Task: estimate the G₀W₀@r2SCAN, with spin-orbit coupling where it matters, at 300 K result for ilmenite O₃SnTi (start: r²SCAN, carriers: holes).
Answer: DOS mass of holes m_dh from G0W0 quasiparticle bands 0.51 mₑ